{"compound": "zinc-blende ZnS", "space_group": "F-43m", "system": "+4.5% shear strain between [001] and [110]", "method": "PBEsol", "G_Hill [GPa]": 34.48, "Young's modulus (Voigt–Reuss–Hill average) [GPa]": 90.38, "energy relative to the unstrained structure [meV atom⁻¹]": 5.875, "shearing stress [GPa]": 2.175, "VRH Poisson's ratio": 0.311, "experiment": "unstrained ZnS (F-43m): Poisson's ratio = 0.32 (polycrystal, 293 K, multispectral grade); unstrained ZnS (sphalerite, F-43m): shear modulus = 31.5 GPa (298 K, isotropic average); unstrained ZnS (zincblende, F-43m): Young's modulus = 75 GPa"}